formula & space group & method & ΔE$_{hull}$ [meV atom⁻¹] & cohesive energy [eV per atom] & crystal density [g/cm3] & heat of formation with spin-orbit effects included [eV per atom] \\
\hline
Br$_{6}$CuHg$_{2}$K & P1 & r²SCAN+rVV10 & 52 & 2.29 & 5.13 & -0.748 \\